DFT results

Compound	Space group	System	Functional	Result
Zr2Cu2Si3	Cmcm	-	r2SCAN	field gradient Vzz (Cu) -1.87 ×10²¹ V/m²; field gradient's asymmetry (Cu) 0.42; quadrupole coupling size (Cu) 9.95 MHz; highest NQR line (Cu) 5.12 MHz
ordered PtTe0.5Se1.5	C2/m	-	r2SCAN+rVV10	bulk modulus 37 GPa
Sn2Mg3Ba	C2/m	-	r2SCAN	electrons per atom (filled shells, Ba 5p) 6.0; band centre from the Fermi level (filled shells, Ba 5p) -14.30 eV; electrons per atom (filled shells, Sn 5s) 1.7; band centre from the Fermi level (filled shells, Sn 5s) -7.51 eV; electrons per atom (filled shells, Sn 5p) 4.2; band centre from the Fermi level (filled shells, Sn 5p) -2.27 eV
MgBeSi2As4	I-4	at 600 K	r2SCAN	median free path (heat carriers) 85 nm; median speed (heat carriers) 2.8 km/s; median lifetime (heat carriers) 26 ps
ZnB12C2	Imma	-	HSE06	calculated least direct gap 1.80 eV
galenobismutite (Bi2PbS4)	-	-	perturbation theory (r2SCAN)	electronic permittivity, as AMSET was given it 13.2
Cu2Pd3Se4	P21	-	r2SCAN	volume 18.6 Å³/atom
Cu3GdBa2O6	P4/mmm	-	r2SCAN+U	highest vibration at Γ, without the longitudinal shift 631 cm⁻¹; share of the strongest infrared line in the strength of all 25 %; strength of the strongest infrared line 1781 km/mol per formula unit; strength per volume of all the infrared lines 39.96 km/mol per Å³